According to HSE, a silicon dopant on an aluminum site (Si_Al) (site 2 of 5) in Ga₃Al₅P₅As₃ [Cm] (5% Si) has a computed max. energy gap near EF of 2.001 eV and a computed gap between the highest occupied and lowest unoccupied levels of 0.000 eV.
At the HSE level, a neutral gallium monovacancy (V_Ga) in InGaAl₃P₅ [P1] (40-atom cell) (remark: doubtful: the cells may be in different spin or electronic states, so their differences needn't come from the stated change) shows a computed max. energy gap near EF of 1.712 eV and a computed gap between the highest occupied and lowest unoccupied levels of 0.000 eV.
At the r2SCANh level, a vanadium dopant on an osmium site in OsCl₄ (osmium(IV) chloride) [Cmmm] (1 in 6) shows a computed max. energy gap near EF of 1.276 eV, a computed gap between the highest occupied and lowest unoccupied levels of 1.276 eV, a M_tot per cell of 1 μB and a highest spin magnetic moment among all atomic sites of 1.245 μB.
At the r2SCAN+D3(BJ)-ATM level, a neutral phosphorus self-interstitial (Pᵢ) in Ga₄Al₄N₇P [Cm] (32-atom cell) shows a computed max. energy gap near EF of 0.398 eV and a computed gap between the highest occupied and lowest unoccupied levels of 0.000 eV.
At the LC-ωPBE+SOC level, In₃AlAs₂Sb₂ [Pmm2] shows a computed max. energy gap near EF of 4.833 eV and a computed gap between the highest occupied and lowest unoccupied levels of 4.833 eV.
According to AM05, Cs2Se2O5 [P1] has a computed max. energy gap near EF of 3.757 eV and a computed gap between the highest occupied and lowest unoccupied levels of 3.757 eV.
At the r2SCANh level, MnHgC₄N₄S₄ [I-4] shows a computed max. energy gap near EF of 3.150 eV, a computed gap between the highest occupied and lowest unoccupied levels of 3.150 eV and a highest spin magnetic moment among all atomic sites of 4.443 μB.
At the HSE level, a phosphorus dopant on a germanium site (P_Ge) (site 1 of 4) in Ge₂Si [P-3m1] (1 in 24) shows a computed max. energy gap near EF of 0.786 eV and a computed gap between the highest occupied and lowest unoccupied levels of 0.000 eV.
According to PBE0, a neutral oxygen monovacancy (V_O) (site 4 of 4) in BaSr₂Ti₃O₉ [P4/mmm] (30-atom cell) (remark: doubtful: the moment doesn't fit the electron count, so bands are partly filled on this k-mesh) has a computed max. energy gap near EF of 2.315 eV, a computed gap between the highest occupied and lowest unoccupied levels of 0.000 eV, a M_tot per cell of 1 μB and a highest spin magnetic moment among all atomic sites of 0.208 μB.
According to PBEsol+U, neutral interstitial copper (Cuᵢ) in BeP₂ (beryllium diphosphide) [P2₁/c] (24-atom cell) has a computed max. energy gap near EF of 0.827 eV and a computed gap between the highest occupied and lowest unoccupied levels of 0.000 eV.
According to DD-RSH-CAM, a neutral lead antisite on the iron site (Pb_Fe) (site 2 of 2) in PbFe₂P₄O₁₄ [P-1] (42-atom cell) (remark: not the ground state; doubtful) has a computed max. energy gap near EF of 2.242 eV.
According to HSE, a magnesium dopant on an aluminum site (Mg_Al) (site 3 of 3) in InAl₃PAs₃ [Pmm2] (1 in 12) has a computed max. energy gap near EF of 1.842 eV and a computed gap between the highest occupied and lowest unoccupied levels of 0.000 eV.